Calculated properties

* UCm$_4$O$_{10}$ (space group #87): r²SCAN distance to the convex hull 0.0 meV atom⁻¹, E$_{coh}$ per atom 6.63 eV per atom, total DOS at the Fermi energy 0.26 per eV per atom, unenhanced Sommerfeld coefficient γ 0.75 ×10⁻⁴ k_B/K per atom, mass per unit volume 11.59 g/cc, total moment μ$_{tot}$ 26 μB per formula unit
* Pt-Au-Zn compound PtAuZn$_6$ (space group #12): r²SCAN distance to the convex hull 83 meV atom⁻¹, E$_{coh}$ per atom 2.47 eV per atom, total DOS at the Fermi energy 0.24 per eV per atom, unenhanced Sommerfeld coefficient γ 4.56 mJ/(mol K²), mass per unit volume 11.03 g/cc, SOC-corrected formation energy -0.221 eV per atom
* Cu$_2$AsS$_3$ (space group #9): r²SCAN distance to the convex hull 90 meV atom⁻¹, E$_{coh}$ per atom 3.47 eV per atom, total DOS at the Fermi energy 0.68 per eV per atom, unenhanced Sommerfeld coefficient γ 9.60 mJ/(mol K²), mass per unit volume 4.41 g/cc
* indium aluminum oxide (In$_5$Al$_7$O$_{18}$) (space group #162): a learned potential, quasi-harmonic to first order, at constant pressure, without any electrons' part, on a structure that the potential relaxed and DFT didn't MLIP-predicted specific heat at constant pressure at 300 K 528 J/(mol K)
* CuAgPtNiAl$_4$ (space group #47): PBEsol+DMFT electronic heat capacity coefficient 4.304 mJ/(mol K²)
* Mg-Ni compound Mg$_2$Ni (space group #139): r²SCAN distance to the convex hull 44 meV atom⁻¹, E$_{coh}$ per atom 2.77 eV per atom, total DOS at the Fermi energy 0.40 per eV per atom, unenhanced Sommerfeld coefficient γ 2.82 mJ/(mol K²), mass per unit volume 3.60 g/cc; vs measured: Mg2Ni (hexagonal, P6222): density = 3.43 g/cm³ (calculated from unit cell)
* Pd-Al compound Pd$_8$Al (space group #12), cell parameters taken from Au$_8$Al: PBEsol+DMFT electronic heat capacity coefficient 28.287 mJ/(mol K²)
* Mo-Mn-Co-Zn compound MoMnCoZn (space group #216): PBEsol+DMFT electronic heat capacity coefficient 2.820 mJ/(mol K²)
* Ti-Ni-Ir-Co compound Ti$_8$NiIrCo$_2$ (space group #139): PBEsol+DMFT electronic heat capacity coefficient 28.90 mJ/(mol K²)
* RhAuAl2 (space group P4/mmm): r²SCAN distance to the convex hull 76 meV atom⁻¹, E$_{coh}$ per atom 4.72 eV per atom, total DOS at the Fermi energy 0.35 per eV per atom, unenhanced Sommerfeld coefficient γ 3.28 mJ/(mol K²), mass per unit volume 10.05 g/cc, SOC-corrected formation energy -0.721 eV per atom
* NbCoRh2 (space group P4/mmm): r²SCAN distance to the convex hull 14 meV atom⁻¹, E$_{coh}$ per atom 5.90 eV per atom, total DOS at the Fermi energy 0.39 per eV per atom, unenhanced Sommerfeld coefficient γ 3.68 mJ/(mol K²), mass per unit volume 10.7 g/cc
* Hf-Zr-Al compound Hf$_3$ZrAl$_2$ (space group #42): r²SCAN distance to the convex hull 53 meV atom⁻¹, E$_{coh}$ per atom 5.65 eV per atom, total DOS at the Fermi energy 0.89 per eV per atom, unenhanced Sommerfeld coefficient γ 12.54 mJ/(mol K²), mass per unit volume 9.22 g/cc, SOC-corrected formation energy -0.321 eV per atom
* SrMg2Ga6 (space group Immm): r²SCAN distance to the convex hull 44 meV atom⁻¹, E$_{coh}$ per atom 2.77 eV per atom, total DOS at the Fermi energy 0.27 per eV per atom, unenhanced Sommerfeld coefficient γ 5.67 mJ/(mol K²), mass per unit volume 4.90 g/cc
* gold (Au) (space group #166): r²SCAN distance to the convex hull 3 meV atom⁻¹, E$_{coh}$ per atom 3.42 eV per atom, total DOS at the Fermi energy 0.29 per eV per atom, unenhanced Sommerfeld coefficient γ 0.67 mJ/(mol K²), mass per unit volume 18.62 g/cc, SOC-corrected formation energy 0.005 eV per atom; vs measured: Au (Fm-3m): cohesive energy = 3.9 eV per atom (sublimation energy), Sommerfeld coefficient = 0.729 mJ/(mol K²) (low-temperature specific heat), density = 19.302 g/cm³ (calculated from unit cell, X-ray)
* hafnium molybdenum nitride (Hf$_3$MoN$_4$) (space group #139): PBEsol+DMFT electronic heat capacity coefficient 13.128 mJ/(mol K²)
* Ca-Pt-Al compound CaPtAl$_{11}$ (space group #12): r²SCAN distance to the convex hull 88 meV atom⁻¹, E$_{coh}$ per atom 3.89 eV per atom, total DOS at the Fermi energy 0.37 per eV per atom, unenhanced Sommerfeld coefficient γ 11.3 mJ/(mol K²), mass per unit volume 3.97 g/cc, SOC-corrected formation energy -0.249 eV per atom